crystal	space group	system	theory	magnetic ions' share of the states at the poorer edge of the gap by DMFT, taken as 0 if there is no gap or a wide band sets it [%]
Li3CrTi4N8	C2/m	double counting: following, bands: pbesol, kelvin: 600	PBEsol+DMFT at 600 K	0.00